{"formula": "Cd₀.₇₅Zn₀.₂₅GeP₂", "sg": "I4̄2d", "case": "disordered solid solution", "xc": "HSE", "calculated band gap in the presence of spin-orbit coupling [eV]": 1.76}
{"formula": "AlAuY₂", "sg": "P4/mmm", "xc": "r²SCAN", "calculated band gap in the presence of spin-orbit coupling [eV]": 0.00}